Computed values

formula; symmetry; system; functional; remark; result
GaSnBiTe; R3m; -; r2SCAN+rVV10; -; ρλ figure of merit along the worst transport axis 622 ×10⁻¹⁶ Ω m²
Mg4Na2KCsAs4; No. 107; -; mBJ; -; CBM effective mass 0.26 mₑ
Zn8Ag6Sc; No. 148; -; r²SCAN; -; "EFG V_zz (Sc) 1.98 ×10²¹ V/m²; (V_xx − V_yy)/V_zz at the Sc site 0.00; magnitude of the Sc quadrupole coupling constant 10.5 MHz; highest ν_NQR(Sc) 2.26 MHz; EFG V_zz (Ag) -4.54 ×10²¹ V/m²; (V_xx − V_yy)/V_zz at the Ag site 0.35"
xenon dibromide (XeBr2); No. 139; -; r2SCAN+D3(BJ); doubtful; CBM effective mass 0.70 mₑ
ZnSe (110)/Hf2Au interface; -; -; r2SCAN with HSE06 band edges; this method failed its lab check; "n-type Schottky barrier 0.40 eV; p-type Schottky barrier 1.89 eV"
SnSSe; No. 186; ε_biax = +1% in the (0001) plane; r2SCAN+D3(BJ); -; V/N 25.0 Å³/atom
TlIBr; No. 139; -; HSE; -; "calculated min. direct gap 2.60 eV; calculated band gap including spin-orbit coupling 2.17 eV; calculated direct band gap with SOC 2.23 eV"
SnZnPt; No. 62; -; r²SCAN; -; E_f -0.47 eV per atom
Zr4SbAsP2; No. 187; (10-11) slab, Zr termination above P; r²SCAN; -; vacuum work function 3.20 eV
Sn5AgTe6; No. 12; -; r2SCAN+rVV10; -; ρλ figure of merit along the worst transport axis 34.2 ×10⁻¹⁶ Ω m²
C2H16N2Na4O16P4Zn; No. 2; -; r2SCAN+rVV10; -; "O–H nearest-neighbor distance 0.98 Å; N–H nearest-neighbor distance 1.03 Å; C–H nearest-neighbor distance 1.09 Å; P–O nearest-neighbor distance 1.52 Å; Zn–O nearest-neighbor distance 2.09 Å; Na–O nearest-neighbor distance 2.23 Å"
Sc2HfNbN4; P2/m; -; r²SCAN; -; "average QTAIM atomic volume of Sc 8.7 Å3; average QTAIM atomic volume of Hf 10.6 Å3; average QTAIM atomic volume of Nb 11.6 Å3; average QTAIM atomic volume of N 12.5 Å3"